Compound, Space group, Functional, Remark, Result
Ba2CuO3, "Immm, #71", r2SCAN+rVV10, -, unit cell volume 201.4 Å³; number of formula units Z 2
CoFePd3Ni3, P-4m2, PBEsol, -, unit cell volume 97.92 Å³; number of formula units Z 1
C4GeNb2Ti, "P3m1, #156", HSE06, -, unit cell volume (8 atoms) 105.5 Å³
BF3, "P212121, #19", r2SCAN+rVV10, -, unit cell volume (Z = 4) 192.5 Å³
wurtzite ZnTe, P63mc, LDA, -, unit cell volume (4 atoms) 108.4 Å³; volume per atom 27.09 Å³
SeS2, C2, HSE06+D3(BJ), -, unit cell volume 147.3 Å³; number of atoms in the cell 6; volume per atom 24.54 Å³
Ga2RbTe3Tl, "C2/m, #12", r2SCAN+rVV10, -, unit cell volume (Z = 4) 984.8 Å³
Ga2O7Si2, "C2/m, #12", r2SCAN, -, unit cell volume 228.6 Å³; number of formula units Z 2
Fe5IrSi2, P-4m2, r2SCAN, -, unit cell volume (Z = 1) 93.20 Å³
CNb2Te, "Imm2, #44", SevenNet-0 (machine-learned potential), doubtful: it relaxed to a cell whose proportions differ from the given one's by over 8%, unit cell volume (8 atoms) 135.3 Å³
N4NbTi3, "Cmmm, #65", r2SCAN, -, unit cell volume 156.8 Å³; number of atoms in the cell 16
PbSr4Te5, "I4/m, #87", SOGGA11, -, unit cell volume 749.9 Å³; number of atoms in the cell 20; volume per atom 37.49 Å³
Ba2SnZn, "Fm-3m, #225", MS1, -, unit cell volume (Z = 4) 582.8 Å³; volume per atom 36.43 Å³
MnO4Ru, "I41md, #109", r2SCANh, -, unit cell volume 235.2 Å³; number of formula units Z 4
CeCoO4Rb2, "I-4, #82", r2SCAN+U, -, unit cell volume (16 atoms) 304.6 Å³
H3NO4, "Pna21, #33", r2SCAN+rVV10, -, unit cell volume 276.8 Å³; number of formula units Z 4
Ca3Hg2In, "P4/mmm, #123", r2SCAN, -, unit cell volume 162.7 Å³; number of formula units Z 1
Ti, Fm-3m, r2SCAN, -, unit cell volume (4 atoms) 69.66 Å³; volume per atom 17.41 Å³
BiCa2GaO6, "P21/c, #14", r2SCAN, -, unit cell volume (Z = 2) 243.2 Å³
Ge3MoNbTi3, "P4mm, #99", SevenNet-l3i5 (machine-learned potential), doubtful: it relaxed to a cell whose proportions differ from the given one's by over 8%, unit cell volume (Z = 1) 130.5 Å³
AgAuBi2Ca2, "Pm, #6", r2SCAN+rVV10, -, unit cell volume (Z = 4) 650.4 Å³
Al2As2BGaSb2, "Cm, #8", r2SCAN, -, unit cell volume 370.3 Å³; number of atoms in the cell 16
Ba3O16P4Sb2, "C2/c, #15", r2SCAN, -, unit cell volume 1496 Å³; number of formula units Z 4; volume per atom 14.96 Å³
CdPbSn2Te4, "Pmmm, #47", HSE06, -, unit cell volume 252.9 Å³; number of atoms in the cell 8